First-principles data

When Pa<sub>3</sub>SiN<sub>6</sub> in Cmc2<sub>1</sub>, No. 36 is calculated with DFT (r2SCAN), the effective density of states in the valence band at room temperature is 2.6e+20 cm^-3, the ΔE to next VB (same spin) is 0.17 eV and the absolute energy difference between the majority- and minority-spin VBMs is 2.05 eV.
We ran r²SCAN+U on Cs<sub>2</sub>Ce<sub>3</sub>Br<sub>8</sub> in P-1, No. 2 and found that its effective density of states in the valence band at room temperature is 2.1e+20 cm^-3 and its ΔE to next VB (same spin) is 0.24 eV.
When InRuF<sub>6</sub> in C2/m, No. 12 is calculated with r²SCAN+rVV10, the effective density of states in the valence band at room temperature is 3.7e+21 cm^-3 and the ΔE to next VB (same spin) is 0.25 eV.
We ran r²SCAN+U on NiWO<sub>4</sub> in C2/m, No. 12 and found that its effective density of states in the valence band at room temperature is 2.8e+20 cm^-3, its ΔE to next VB (same spin) is 0.01 eV and its absolute energy difference between the majority- and minority-spin VBMs is 0.21 eV.
We ran r²SCAN+U on Na<sub>2</sub>MnU<sub>2</sub>(C<sub>2</sub>O<sub>4</sub>)<sub>6</sub>·4H<sub>2</sub>O in P-1, No. 2 and found that its effective density of states in the valence band at room temperature is 5.7e+20 cm^-3, its ΔE to next VB (same spin) is 0.14 eV and its absolute energy difference between the majority- and minority-spin VBMs is 1.35 eV.
We ran DFT (r2SCAN) on NpS<sub>2</sub> in Fm-3m, No. 225 and found that its effective density of states in the valence band at room temperature is 6.9e+20 cm^-3, its ΔE to next VB (same spin) is 0.00 eV and its absolute energy difference between the majority- and minority-spin VBMs is 0.14 eV.
When C<sub>2</sub>H<sub>6</sub>BaN<sub>4</sub>O<sub>5</sub> in P2<sub>1</sub>/c, No. 14 is calculated with r²SCAN+rVV10, the effective density of states in the valence band at room temperature is 2.1e+21 cm^-3 and the VB1–VB2 splitting is 0.00 eV.
When VOF2 in C2 is calculated with r²SCAN+U, the effective density of states in the valence band at room temperature is 1.1e+21 cm^-3, the ΔE to next VB (same spin) is 0.00 eV and the absolute energy difference between the majority- and minority-spin VBMs is 0.13 eV.
When Sr<sub>2</sub>PuCl<sub>8</sub> in C2/m, No. 12 is calculated with r²SCAN+rVV10, the effective density of states in the valence band at room temperature is 5.7e+19 cm^-3, the ΔE to next VB (same spin) is 0.13 eV and the absolute energy difference between the majority- and minority-spin VBMs is 0.27 eV.
When C14H8CuF4N4O4 in P-1 is calculated with r²SCAN+rVV10, the effective density of states in the valence band at room temperature is 6.8e+20 cm^-3, the ΔE to next VB (same spin) is 0.27 eV and the absolute energy difference between the majority- and minority-spin VBMs is 0.34 eV.
We ran r²SCAN+U on BiMg<sub>2</sub>CrO<sub>6</sub> in Cmcm, No. 63 and found that its effective density of states in the valence band at room temperature is 8.8e+19 cm^-3, its ΔE to next VB (same spin) is 0.31 eV and its absolute energy difference between the majority- and minority-spin VBMs is 2.23 eV.
When Li<sub>3</sub>NiCo<sub>2</sub>O<sub>6</sub> in C2/m, No. 12 is calculated with r²SCAN+U, the effective density of states in the valence band at room temperature is 1.6e+20 cm^-3, the ΔE to next VB (same spin) is 0.35 eV and the absolute energy difference between the majority- and minority-spin VBMs is 0.28 eV.